SrZn11Ga in C2/m, #12
functional: r²SCAN
hyperbolic bandwidth: 0.00 eV
average imaginary part of the interband relative permittivity (800–2500 nm): 70

PbMgHgF6 in P-31c, #163
functional: r²SCAN
distance between the nearest magnesium and fluorine atoms: 1.99 angstrom
distance between the nearest mercury and fluorine atoms: 2.31 angstrom
distance between the nearest lead and fluorine atoms: 2.47 angstrom

Hf6RuAl2 in P-62m, #189
functional: r²SCAN
EFG Vzz (Ru): 15.7 ×10²¹ V/m²
Ru-site field-gradient asymmetry parameter: 0.00
absolute value of the nuclear quadrupole coupling constant of ruthenium: 174 MHz
highest zero-field quadrupole resonance frequency of the Ru nuclei: 52.3 MHz
EFG Vzz (Al): 3.19 ×10²¹ V/m²
Al-site field-gradient asymmetry parameter: 0.00

SiGe in Cm, #8, at 3 GPa
functional: GGA-PBEsol
computed smallest direct gap: 0.855 eV

NaTlUSe3 in P21/m
functional: r²SCAN+rVV10
magnetization: 0.14 T
spin polarization at the Fermi level: 100 %

WMo3Se4S4 in P3m1, #156
functional: HSE06 + SOC
a-axis electrical conductivity per relaxation time σ/τ of the undoped material at 600 K: 0.0012 ×10¹⁸ per Ω m s
a-axis electrical conductivity per relaxation time σ/τ of the undoped material at 900 K: 0.038 ×10¹⁸ per Ω m s

Cs2P2S6 in Immm, #71
functional: r²SCAN+rVV10
vibrational free energy F_vib at T = 50 K: 42 meV atom⁻¹
vibrational free energy F_vib at T = 100 K: 36 meV atom⁻¹
vibrational free energy F_vib at T = 200 K: 15 meV atom⁻¹
vibrational free energy F_vib at T = 298 K: -15 meV atom⁻¹
vibrational free energy F_vib at T = 600 K: -149 meV atom⁻¹
vibrational free energy F_vib at T = 1000 K: -383 meV atom⁻¹

tetragonal SrZrO3 in I4/mcm, Li on Sr's site, in the growth that favours it most
functional: r²SCAN with HSE06 band edges
remark: further charges may be stable; The perfect crystal gains by a distortion that a defect or a carrier set off in another calculation, so it is probably unstable at 0 K, and these numbers are for the undistorted form
defect formation energy of the +1 charge state for EF at the valence band edge: 1.33 eV
defect formation energy of the 0 charge state for EF at the valence band edge: 2.03 eV
defect formation energy of the -1 charge state for EF at the valence band edge: 3.06 eV

Rb2Mg3HgF12 in R-3m, #166
functional: r²SCAN
absolute value of the nuclear quadrupole coupling constant of magnesium: 12.4 MHz
highest zero-field quadrupole resonance frequency of the Mg nuclei: 3.66 MHz

Ba2ZnHfS5 in Cmc21, #36, at 300 K
functional: r²SCAN+rVV10
median group speed of heat-carrying modes in the direction of best heat conduction: 1.6 km s⁻¹
median τph (heat carriers, highest-κ direction): 9.0 ps

ZrTiSnS6 in P3m1, #156, Ga substituting for Ti (GaTi), 1 in 4
functional: r²SCAN+D3(BJ)
substitutional energy: 3.71 eV

Tl3TcF7 in Cm
functional: r²SCAN+rVV10
distance between the nearest technetium and fluorine atoms: 1.93 angstrom
distance between the nearest thallium and fluorine atoms: 2.35 angstrom

CaZnF4 in I41/amd
functional: r²SCAN
ε_inf: 2.10
ionic dielectric constant ε_ion: 5.43
refractive index: 1.45
optical birefringence: 0.037
R (below Eg): 0.034
electronic polarizability: 5.63 Å³ per formula unit
lab value: CaZnF4 (I41/a): refractive index = 1.455 (at 589 nm, least principal value)

BaInCrF6 in P3m1
functional: r²SCAN + SOC
orbital moment per Cr atom (M ∥ c): -0.026 Bohr magnetons
orbital moment of Cr for a-axis magnetisation: -0.025 Bohr magnetons

chalcopyrite GaAlN2, Mg substituting for Ga (MgGa)
functional: r²SCAN with HSE06 band edges
remark: further charges may be stable
trap level Et − Ev (1−/0): 0.83 eV
trap depth Ec − Et (1−/0): 3.40 eV

TiPd15Sn4 in P4/mmm, #123
functional: r²SCAN
reflectivity at 450 nm: 61 %
reflectivity at 550 nm: 67 %
reflectivity at 633 nm: 67 %
reflectivity at 650 nm: 67 %

Ca2CuGe in P21/m, #11
functional: r²SCAN
mean Bader atomic volume of calcium: 15.9 Å3
mean Bader atomic volume of copper: 29.0 Å3
mean Bader atomic volume of germanium: 36.7 Å3

MgMnPdPt in I-4m2, #119
functional: r²SCAN
Fermi-level DOS projected onto Mn 3d orbitals (per eV per Mn atom): 0.14
Fermi-level DOS projected onto Pd 4d orbitals (per eV per Pd atom): 0.094
Fermi-level DOS projected onto Pt 5d orbitals (per eV per Pt atom): 0.084

La2IrCl in R-3m, #166
functional: r²SCAN+rVV10
DOS at EF: 0.33 per eV per atom

scheelite-type YVO4, H interstitial (H_i)
functional: r²SCAN with HSE06 band edges
trap level Et − Ev (0/1+): 3.11 eV
trap depth Ec − Et (0/1+): 1.29 eV

BiScS3 in P21/m, #11
functional: HSE06 + SOC
Seebeck coefficient α (undoped, direction of maximum σ, T = 900 K): 100 μV/K
900 K undoped thermopower along the axis of second-highest σ: -218 μV/K
Seebeck coefficient S of the undoped material at 900 K along the principal axis of lowest conductivity: 849 μV/K

Au4SrAs2 in R-3m, #166
functional: GGA-PBEsol
average volume per atom: 20.2 Å3/atom

CuZn2GaS4 in I-42m, #121
functional: r²SCAN
remark: signs depend on the cell's orientation
EO coefficient r63: 1.56 pm/V
EO coefficient r41: 1.45 pm/V

Fe2As3P in Pm
functional: r²SCAN
K0: 158 GPa